According to r²SCAN, triclinic AgFO (P-1, triclinic) has a unit cell volume (6 atoms) of 89.82 Å³ and a volume per atom of 14.97 Å³.